With r2SCAN meta-GGA, we obtain for PrIrGe [Pnma] a ΔH_f of -0.86 eV per atom.